DFT results

YbLiRb<sub>2</sub>Cl<sub>6</sub> (#225); r2SCAN+rVV10 shifted to the HSE06 gap; direct absorption at 589 nm: 0.00 per μm; efficiency of an ideal solar cell 0.5 μm thick by direct absorption: 1.0 %